C13H10ClNO [P-1] was studied in r2SCAN+rVV10, where its O-site V_zz equals -15.2 ×10²¹ V/m², its EFG asymmetry parameter η at the O site equals 0.25, its size of the O NMR quadrupolar coupling C_Q equals 9.41 MHz, its highest pure quadrupole resonance frequency of oxygen equals 2.79 MHz, its N-site V_zz equals -7.34 ×10²¹ V/m² and its EFG asymmetry parameter η at the N site equals 0.26. La2Pt4CuSi3 [P-4m2] was studied in r²SCAN, where its La-site V_zz equals -4.21 ×10²¹ V/m², its EFG asymmetry parameter η at the La site equals 0.34, its size of the La NMR quadrupolar coupling C_Q equals 21.0 MHz, its highest pure quadrupole resonance frequency of lanthanum equals 4.44 MHz, its Cu-site V_zz equals 3.00 ×10²¹ V/m² and its EFG asymmetry parameter η at the Cu site equals 0.00. Sr3Zn2Ge3 [Cmcm] was studied in r²SCAN, where its Zn-site V_zz equals -1.95 ×10²¹ V/m², its EFG asymmetry parameter η at the Zn site equals 0.27, its size of the Zn NMR quadrupolar coupling C_Q equals 5.75 MHz and its highest pure quadrupole resonance frequency of zinc equals 1.70 MHz. Within r²SCAN, Zr3Ti2Zn3 [Immm] is found to have a Ti-site V_zz of 1.22 ×10²¹ V/m², an EFG asymmetry parameter η at the Ti site of 0.40, a size of the Ti NMR quadrupolar coupling C_Q of 7.30 MHz and a highest pure quadrupole resonance frequency of titanium of 1.54 MHz. Within r2SCAN+rVV10, PbTiO3 [C2/m] is found to have a Pb-site V_zz of 15.7 ×10²¹ V/m², an EFG asymmetry parameter η at the Pb site of 0.31, a Ti-site V_zz of -3.46 ×10²¹ V/m², an EFG asymmetry parameter η at the Ti site of 0.71, a size of the Ti NMR quadrupolar coupling C_Q of 20.7 MHz and a highest pure quadrupole resonance frequency of titanium of 4.20 MHz. Within r²SCAN, Y2CoRhAl4 [Amm2] is found to have a Co-site V_zz of -2.39 ×10²¹ V/m², an EFG asymmetry parameter η at the Co site of 0.51, a size of the Co NMR quadrupolar coupling C_Q of 24.3 MHz, a highest pure quadrupole resonance frequency of cobalt of 5.07 MHz, a Rh-site V_zz of 5.14 ×10²¹ V/m² and an EFG asymmetry parameter η at the Rh site of 0.05. C20H24Mo2N2O8 [P-1] was studied in r2SCAN+rVV10, where its N-site V_zz equals -8.56 ×10²¹ V/m², its EFG asymmetry parameter η at the N site equals 0.27, its size of the N NMR quadrupolar coupling C_Q equals 4.23 MHz, its highest pure quadrupole resonance frequency of nitrogen equals 3.46 MHz, its Mo-site V_zz equals 6.27 ×10²¹ V/m² and its EFG asymmetry parameter η at the Mo site equals 0.33. LaZn [Pnma] was studied in r²SCAN, where its La-site V_zz equals 9.49 ×10²¹ V/m², its EFG asymmetry parameter η at the La site equals 0.71, its size of the La NMR quadrupolar coupling C_Q equals 47.3 MHz, its highest pure quadrupole resonance frequency of lanthanum equals 9.58 MHz, its Zn-site V_zz equals 5.80 ×10²¹ V/m² and its EFG asymmetry parameter η at the Zn site equals 0.35. Y8Si3PS4 [R-3m] was studied in r²SCAN, where its Si-site V_zz equals 0.25 ×10²¹ V/m², its EFG asymmetry parameter η at the Si site equals 0.73, its P-site V_zz equals 0.94 ×10²¹ V/m² and its EFG asymmetry parameter η at the P site equals 0.00. Within r²SCAN, VFeCo [I4mm] is found to have a Co-site V_zz of -2.01 ×10²¹ V/m², an EFG asymmetry parameter η at the Co site of 0.00, a size of the Co NMR quadrupolar coupling C_Q of 20.4 MHz and a highest pure quadrupole resonance frequency of cobalt of 4.37 MHz. Within r²SCAN, double perovskite Ba2GdRuO6 is found to have an O-site V_zz of 4.99 ×10²¹ V/m², an EFG asymmetry parameter η at the O site of 0.00, a size of the O NMR quadrupolar coupling C_Q of 3.09 MHz and a highest pure quadrupole resonance frequency of oxygen of 0.927 MHz. Within r2SCAN+rVV10, Y3SbSe2 [Immm] is found to have a Sb-site V_zz of 1.43 ×10²¹ V/m², an EFG asymmetry parameter η at the Sb site of 0.02, a size of the Sb NMR quadrupolar coupling C_Q of 18.8 MHz, a highest pure quadrupole resonance frequency of antimony of 5.63 MHz, a Se-site V_zz of -1.27 ×10²¹ V/m² and an EFG asymmetry parameter η at the Se site of 0.46. Zn5In [Cmmm] was studied in r²SCAN, where its In-site V_zz equals 0.95 ×10²¹ V/m², its EFG asymmetry parameter η at the In site equals 0.32, its size of the In NMR quadrupolar coupling C_Q equals 17.8 MHz and its highest pure quadrupole resonance frequency of indium equals 2.94 MHz. Within r2SCAN+U, Ac3Cu2MnO9 [P-3m1] is found to have a Cu-site V_zz of -12.3 ×10²¹ V/m², an EFG asymmetry parameter η at the Cu site of 0.02, a size of the Cu NMR quadrupolar coupling C_Q of 65.4 MHz, a highest pure quadrupole resonance frequency of copper of 32.7 MHz, a Mn-site V_zz of -1.94 ×10²¹ V/m² and an EFG asymmetry parameter η at the Mn site of 0.01. Within r²SCAN, Ag5HgSbO6 [P-31c] is found to have a Sb-site V_zz of -0.69 ×10²¹ V/m², an EFG asymmetry parameter η at the Sb site of 0.00, a size of the Sb NMR quadrupolar coupling C_Q of 9.11 MHz, a highest pure quadrupole resonance frequency of antimony of 2.73 MHz, an O-site V_zz of 6.95 ×10²¹ V/m² and an EFG asymmetry parameter η at the O site of 0.20. Within r²SCAN, CuAu2Zn6 [Immm] is found to have a Cu-site V_zz of 3.03 ×10²¹ V/m², an EFG asymmetry parameter η at the Cu site of 0.32, a size of the Cu NMR quadrupolar coupling C_Q of 16.1 MHz and a highest pure quadrupole resonance frequency of copper of 8.19 MHz. Y6MnAs2 [P-62m] was studied in r2SCAN+rVV10, where its Mn-site V_zz equals 0.61 ×10²¹ V/m², its EFG asymmetry parameter η at the Mn site equals 0.00, its size of the Mn NMR quadrupolar coupling C_Q equals 4.86 MHz, its highest pure quadrupole resonance frequency of manganese equals 1.46 MHz, its As-site V_zz equals 1.77 ×10²¹ V/m² and its EFG asymmetry parameter η at the As site equals 0.00. Within r2SCAN+rVV10, C9H10CuN6O [P-1] is found to have a Cu-site V_zz of -6.03 ×10²¹ V/m², an EFG asymmetry parameter η at the Cu site of 0.40, a size of the Cu NMR quadrupolar coupling C_Q of 32.1 MHz, a highest pure quadrupole resonance frequency of copper of 16.5 MHz, an O-site V_zz of 10.6 ×10²¹ V/m² and an EFG asymmetry parameter η at the O site of 0.70. Within r²SCAN, CaLa2Ni2 [P4/mbm] is found to have a Ca-site V_zz of 1.34 ×10²¹ V/m², an EFG asymmetry parameter η at the Ca site of 0.00, a size of the Ca NMR quadrupolar coupling C_Q of 1.33 MHz, a highest pure quadrupole resonance frequency of calcium of 0.284 MHz, a La-site V_zz of 7.55 ×10²¹ V/m² and an EFG asymmetry parameter η at the La site of 0.17. Rb3TeBr [Pnma] was studied in r2SCAN+rVV10, where its Te-site V_zz equals -4.61 ×10²¹ V/m², its EFG asymmetry parameter η at the Te site equals 0.73, its Br-site V_zz equals 2.89 ×10²¹ V/m², its EFG asymmetry parameter η at the Br site equals 0.27, its size of the Br NMR quadrupolar coupling C_Q equals 21.6 MHz and its highest pure quadrupole resonance frequency of bromine equals 10.9 MHz. MnAu12Al6 [R-3] was studied in r²SCAN, where its Mn-site V_zz equals 6.05 ×10²¹ V/m², its EFG asymmetry parameter η at the Mn site equals 0.00, its size of the Mn NMR quadrupolar coupling C_Q equals 48.3 MHz, its highest pure quadrupole resonance frequency of manganese equals 14.5 MHz, its Al-site V_zz equals 1.15 ×10²¹ V/m² and its EFG asymmetry parameter η at the Al site equals 0.62. CaMgIn4S8 [R3m] was studied in r²SCAN, where its Ca-site V_zz equals 0.57 ×10²¹ V/m², its EFG asymmetry parameter η at the Ca site equals 0.00, its size of the Ca NMR quadrupolar coupling C_Q equals 0.562 MHz, its highest pure quadrupole resonance frequency of calcium equals 0.121 MHz, its Mg-site V_zz equals -0.14 ×10²¹ V/m² and its EFG asymmetry parameter η at the Mg site equals 0.00. Within r2SCAN+rVV10, KAg3Br6 [Cmmm] is found to have a K-site V_zz of -1.63 ×10²¹ V/m², an EFG asymmetry parameter η at the K site of 0.32, a size of the K NMR quadrupolar coupling C_Q of 2.37 MHz and a highest pure quadrupole resonance frequency of potassium of 1.20 MHz. Within r²SCAN, YAu6Si2 [P4/mmm] is found to have an Y-site V_zz of -2.02 ×10²¹ V/m², an EFG asymmetry parameter η at the Y site of 0.00 and an EFG asymmetry parameter η at the Si site of 0.00.